Simulation summary

At the DFT-r2SCAN level, a neutral Te vacancy defect in monoclinic GeSiTe3 [P21/c, monoclinic] (Te-rich) shows a formation enthalpy of 0.8 eV.

According to DFT-r2SCAN, rhombohedral ordered Sr0.5Ca0.5F2 [R-3m, rhombohedral] has a mean Sr on-site force constant of 153 N/m, a mean Ca on-site force constant of 121 N/m and a mean F on-site force constant of 82 N/m.

According to r2SCAN with HSE06's shift, amorphous Si12Te82Se6 (remark: a learned potential made the glass; this method failed a lab check: Tauc gap, between like materials) has a calculated Tauc optical gap of 0.646 eV.

At the r2SCAN+U level, RaMnP2O7 [P-1] shows an electron DOS mass m_de of 0.50 m_0, an effective DOS N_c (T = 300 K) of 8.8e+18 cm⁻³, a splitting between the lowest CB and the next like-spin CB of 0.69 eV, a hole density-of-states effective mass of 19 m_0, an effective DOS N_v (T = 300 K) of 2.1e+21 cm⁻³ and a splitting between the top valence band and the next same-spin band of 0.00 eV.

At the r2SCAN+rVV10 level, C10H18O6 [P21/c] shows a formation energy from the elements of -0.5 eV/atom.

At the r2SCAN+SOC level, As substituting for Ge (4-fold site) in tetragonal ZrCuGe2 [P4/nmm, tetragonal] (1 of 16 replaced) shows a density of states within about 0.4 eV of the Fermi energy of 0.320 states/eV per atom.

According to DFT-r2SCAN, L12 Ni3Pd [Pm-3m, cubic] has a fractional change in magnetic moment per fractional change in volume of 0.59 and an incompressibility K of 204 GPa.

According to TASK, tetragonal ordered Cd0.2Mg0.8O [I-4m2, tetragonal] has a calculated band gap of 3.3 eV.

According to DFT-r2SCAN, rhombohedral CsBe2PuF8 [R32, rhombohedral] has a first-neighbor distance r(Be–F) of 1.48 Å, a first-neighbor distance r(Pu–F) of 2.30 Å and a first-neighbor distance r(Cs–F) of 3.07 Å.

According to DFT-r2SCAN, triclinic Ni2RhSe4 [P-1, triclinic] has a lightness (L*) of 77, an a* of -1, a yellowness (b*) of 3 and a colour coordinate C* (CIELAB) of 3.

According to r2SCAN+U+rVV10, monoclinic VO(SO4)·3H2O [P21/c, monoclinic] has an electron effective mass at 2° from the c axis of 28 m_0 and an electron effective mass along the b axis of 37 m_0.

At the HSE06 with spin-orbit coupling where it matters, at 300 K level, chalcopyrite ZnSiP2 [I-42d] shows a m*_DOS,e (HSE06) of 0.42 m_0.

At the DFT-r2SCAN level, triclinic CaHf15O31 [P1, triclinic] shows an average Bader volume per Ca atom of 11.9 Å3, an average Bader volume per Hf atom of 9.9 Å3 and an average Bader volume per O atom of 12.2 Å3.

At the DFT-HSE06 level, monoclinic Pm2TbHoN4 [P2/m, monoclinic] (remark: 4f levels left out) shows a calculated minimum direct energy gap of 0.68 eV.

At the DFT-r2SCAN level, monoclinic ordered Hf0.5Zr0.5TaSi [Cm, monoclinic] shows a cell volume per atom of 17 A^3/atom.

At the DFT-r2SCAN level, orthorhombic Nd4GaSbS9 [Aea2, orthorhombic] shows a first-neighbor distance r(Ga–S) of 2.28 Å, a first-neighbor distance r(Sb–S) of 2.45 Å and a first-neighbor distance r(Nd–S) of 2.78 Å.

At the the bands' velocities (r2SCAN, with PBEsol's spin-orbit correction) level, hexagonal ReB2 [P63/mmc, hexagonal] (spin-orbit: if heavy) shows a r²SCAN intraband plasma frequency with spin-orbit coupling correction, if any of 6.10 eV.

According to r2SCAN+rVV10, the (010) surface of Hg4Se3S [Pmn21] (ending in Hg2SeS over Hg2Se2) has a surface energy γ of 0.3 J m-2.

According to r2SCAN0, cubic SiO2 [Ia-3d, cubic] has a formation energy from the elements of -3.1 eV/atom. Measurements on SiO2 (alpha quartz, P3121) find a formation enthalpy of -910.94 kJ/mol.

At the r2SCAN+U level, triclinic InVO(PO4) [P-1, triclinic] shows an electron DOS mass m_de of 5.0 m_0, an effective DOS N_c (T = 300 K) of 2.8e+20 cm⁻³, a splitting between the lowest CB and the next like-spin CB of 0.09 eV, an effective mass of holes of 23 m_0, a hole density-of-states effective mass of 18 m_0 and an effective DOS N_v (T = 300 K) of 1.8e+21 cm⁻³.

At the DFT-r2SCAN level, kyawthuite (BiSbO4) (T/K = 600) shows a lattice thermal conductivity κ_L of 2.5 W m⁻¹ K⁻¹, an isotopically pure κ_ph of 2.5 W m⁻¹ K⁻¹, a lattice thermal conductivity at a grain size of 100 nm of 2.0 W m⁻¹ K⁻¹, a phonon thermal diffusivity D_ph of 0.86 mm²/s, a ρc_v of 2.87 MJ/(m³ K) and an anharmonic linewidth/frequency (heat-capacity-weighted, %) of 4.1.

According to r2SCAN+U, Ti2V2O7 [P1] has a formation energy from the elements of -2.9 eV/atom.

At the DFT-r2SCAN level, BaPtZn [P63/mmc] (remark: metallic, and in good metals electrons carry most of the heat) shows a Wiedemann–Franz electronic thermal conductivity at room temperature of 44 W m⁻¹ K⁻¹, a Pugh's ductility index (B/G) of 2.67, a v_l of 3.22 km/s, a transverse sound velocity of 1.61 km/s, an average acoustic velocity of 1.80 km/s, a T_D of 181 K and a lower limit of lattice thermal conductivity of 0.41 W m⁻¹ K⁻¹.

At the r2SCAN+rVV10 level, triclinic RbAuI6 [P-1, triclinic] shows a calculated minimum direct energy gap of 1.11 eV and a calculated band gap including spin-orbit coupling of 0.73 eV.